First-principles data

| Compound | Symmetry | System | Method | Remark | Result | expt. |
|---|---|---|---|---|---|---|
| monoclinic RhAg3Cu4 | P2/m | - | HSE06 | - | density of electronic states g(E) within roughly 0.2 eV on either side of the Fermi level 0.353 states/eV per atom | - |
| orthorhombic Mg2CdTeSe2 | Cmc2_1 | - | r2SCAN+rVV10 | - | average QTAIM atomic volume of Mg 7.0 Å^3; average QTAIM atomic volume of Cd 22.7 Å^3; average QTAIM atomic volume of Te 49.3 Å^3; average QTAIM atomic volume of Se 43.6 Å^3 | - |
| ScAsSe3 | P21/m | - | r2SCAN | doubtful | electron effective mass m* 0.20 mₑ | - |
| triclinic InU3O10 | P-1 | - | r2SCAN+U | - | elastic stiffness C24 18.5 GPa; elastic stiffness C25 -1.9 GPa; elastic stiffness C26 -41.8 GPa; elastic stiffness C34 25.6 GPa; elastic stiffness C35 42.2 GPa; elastic stiffness C36 -34.4 GPa | - |
| LaAcO2Te | P3m1 | (10-10) surface | r2SCAN+rVV10 | - | γ_surf 0.88 J m⁻² | - |
| monoclinic WO2F2 | Cc | - | r2SCAN+rVV10 | - | distance to the convex hull 0.0 meV/atom; E_coh 5.82 eV per atom; volumetric mass density 6.80 g/cm³; DFT+SOC formation energy -2.631 eV per atom | - |
| rhombohedral La4Ir2Br | R-3m | - | r2SCAN+rVV10 | - | resistivity–mean free path product along the worst axis 66.8 ×10⁻¹⁶ Ω m² | - |
| chalcopyrite MgSiAs2 | - | neodymium at the magnesium position | r2SCAN with HSE06 band edges | 4f levels left out | charge-state transition level (1+/0) referenced to the VBM 1.69 eV; donor ionization energy (1+/0) 0.12 eV | - |
| monoclinic AgCu2 | Cm | neutral silver vacancy defect (site 1 of 3), 36-atom cell, Cu-rich | LDA | doubtful: it includes the strain energy of another functional's geometry | defect formation enthalpy ΔH_f 1.86 eV | - |
| orthorhombic Y2TiN3 | Cmmm | - | r2SCAN-L | - | density of electronic states g(E) within roughly 0.4 eV on either side of the Fermi level 0.300 states/eV per atom | - |
| monoclinic BaRhGe | P2_1/c | - | r2SCAN | - | electric field gradient (EFG) V_zz at barium nuclei -5.38 ×10²¹ V/m²; electric field gradient asymmetry η at the barium nucleus 0.20; modulus of the barium nuclear quadrupole coupling e²Qq/h 30.7 MHz; highest Ba NQR frequency 15.5 MHz; electric field gradient (EFG) V_zz at rhodium nuclei 8.88 ×10²¹ V/m²; electric field gradient asymmetry η at the rhodium nucleus 0.35 | - |
| orthorhombic IrOs2Te6 | Pnma | - | r2SCAN | - | shear modulus of elasticity 64 GPa; elastic modulus 161 GPa | - |
| orthorhombic Ta3ZnN | Cmcm | - | r2SCAN | metallic, and in good metals electrons carry most of the heat | Pugh ratio (K/G) 2.30; longitudinal speed of sound 5.14 km/s; shear wave velocity 2.69 km/s; average acoustic velocity 3.01 km/s; characteristic Debye temperature Θ 371 K; minimal lattice thermal conductivity (k_min) 1.0 W m-1 K-1 | - |
| tetragonal LaZn2InAl | I-4m2 | - | r2SCAN | - | mean Bader charge on lanthanum atoms 1.44 e; mean Bader charge on zinc atoms -0.70 e; mean Bader charge on indium atoms -0.39 e; mean Bader charge on aluminum atoms 0.34 e | - |
| rhombohedral Ti3N(0001) | R-3c | slab: large | r2SCAN | - | E_ads(H) from r2SCAN -1.42 eV | - |
| chalcopyrite CuGaS2 | I-42d | - | r2SCAN, under hydrostatic pressure | - | bulk elastic modulus 86 GPa | bulk modulus 96 GPa (chalcopyrite) |
| brownmillerite Ca2Fe2O5 | - | - | rev-vdW-DF2 | in its own antiferromagnetic order | total magnetic moment per atom 0.00 Bohr magnetons per atom | - |
| monoclinic ZnVO3F | P2_1/m | electrons in the conduction band | HSE06 + spin-orbit coupling | - | maximum S²σ/τ at 300 K 8.8 ×10¹⁰ W/(m K² s); maximum S²σ/τ at 600 K 21 ×10¹⁰ W/(m K² s); maximum S²σ/τ at 900 K 25 ×10¹⁰ W/(m K² s) | - |
| CoAlTeO6 | C2/c | - | HSE06 | - | calculated minimum vertical gap between the valence and conduction bands 2.30 eV; calculated energy gap including spin-orbit interaction 2.30 eV | - |
| monoclinic ThSe2Cl2 | C2/m | - | r2SCAN+rVV10 | - | V/N 29.4 A^3/atom | - |
| Sc3Ru4Sn | R-3m | - | r2SCAN | - | unscreened Drude plasma energy 4.07 eV; lowest plasmon frequency 12.96 eV; absorptance averaged over the solar spectrum in the opaque limit 44 %; luminous transmittance T_lum for a 10 nm thin film 30 %; spectral extent of optical hyperbolicity 0.00 eV; absorptive part ε_2 of the interband dielectric function averaged from 800 to 2500 nm 39 | - |
| triclinic Y7Cu3Te12 | P1 | - | r2SCAN+rVV10 shifted to the HSE06 gap | - | calculated onset energy in excess of the band gap E_g 0.92 eV; direct-transition absorption onset at α = 10 × 10⁴ cm⁻¹ 2.13 eV; optical absorption coefficient for vertical transitions at a wavelength of 589 nm 8.0 per μm; theoretical maximum power conversion efficiency of a 0.5 μm thick solar cell from direct absorption 11.2 % | - |
| monoclinic Zn4O(AsO4)2 | P2_1/c | - | HSE06 | - | calculated E_g 3.80 eV | - |
| monoclinic Co3Ni5 | P2/m | - | HISS | doubtful: the cell isn't fully relaxed | V/N 12.3 A^3/atom | - |